IrAgS2 (R-3m, No. 166)
functional: r2SCAN
silver electric field gradient (Vzz): -23.0 ×10²¹ V/m²
quadrupole asymmetry parameter for silver: 0.00
sulfur electric field gradient (Vzz): 0.46 ×10²¹ V/m²
quadrupole asymmetry parameter for sulfur: 0.00
abs(CQ) for S: 0.779 MHz
highest pure quadrupole resonance frequency of sulfur: 0.390 MHz

TlNaB2Br8 (R-3, No. 148)
functional: r2SCAN shifted to the HSE06 gap+SOC
direct-transition absorption onset at α = 1 × 10⁴ cm⁻¹: 4.90 eV
calculated energy difference ΔE (absorption onset minus band gap): 0.04 eV
direct-transition absorption onset at α = 10 × 10⁴ cm⁻¹: 4.98 eV
α_direct at λ = 589 nm: 0.00 per μm
limiting efficiency of a 0.5-micrometre-thick solar cell based on the direct absorption spectrum: 0.0 %

RhScZnO4 (Imma, No. 74)
functional: GW (G0W0@r2SCAN)
calculated minimum vertical gap between the valence and conduction bands: 2.49 eV
Z_VBM: 0.74
QP weight at the CBM: 0.77
calculated energy gap including spin-orbit interaction: 2.50 eV
calculated direct band gap with SOC: 2.50 eV

Cu5Ge4 (C2, No. 5)
functional: r2SCAN
electron occupation of the 3d subshell per copper atom: 9.7
band center ε_3d − EF of occupied Cu states: -3.77 eV
electron occupation of the 4s subshell per germanium atom: 1.7
band center ε_4s − EF of occupied Ge states: -8.52 eV
electron occupation of the 4p subshell per germanium atom: 3.0
band center ε_4p − EF of occupied Ge states: -3.73 eV

CuAu-I ordered InGaAs2 (P-4m2)
functional: r2SCAN+rVV10, harmonic
r2SCAN-calculated lowest optical vibrational frequency at Γ (minus sign for imaginary modes): 63 cm⁻¹
largest vibrational wavenumber at the Brillouin-zone centre (r2SCAN, LO shift omitted): 247 cm⁻¹
min. cell-doubling phonon freq. (r2SCAN, imaginary as negative): 45 cm⁻¹
largest imaginary phonon frequency (r2SCAN, given as negative, 0 if none): 0 cm⁻¹
ω_max (r2SCAN): 265 cm⁻¹
r²SCAN mean phonon frequency: 163 cm⁻¹

Sr3B2S6 (C2/c, No. 15), temperature: 600 K
functional: r2SCAN
median MFP of heat-carrying phonons: 8.2 nm
median speed of heat-carrying phonons: 2.5 km/s
median relaxation time of heat-carrying phonons: 3.0 ps

Pt2CoFe (I4/mmm, No. 139)
functional: r2SCAN
formation energy: -0.29 eV per atom

RhNbGe (P-6m2, No. 187)
functional: r2SCAN
reflectance at a wavelength of 450 nm: 59 %
reflectance at a wavelength of 550 nm: 59 %
reflectance at a wavelength of 633 nm: 54 %
reflectance at a wavelength of 650 nm: 54 %